According to MACE-MPA-0 (machine-learned potential), Mn₂NiGe (space group P4/mmm) has a unit-cell volume (4 atoms) of 49.86 Å³ and a volume per atom of 12.47 Å³.
At the r2SCAN+rVV10 level, CoAlSb₂Se₆ (space group P2₁/m) shows a conventional cell volume of 454.6 Å³ and a number of atoms in the cell of 20.
At the PBE level, InGa₃As₂Sb₂ (space group P3m1) shows a volume of the unit cell (8 atoms) of 227.0 Å³.
At the r2SCAN+D3(BJ) level, ZrTiTe₄ (space group P2/m) shows a conventional cell volume (6 atoms) of 173.4 Å³.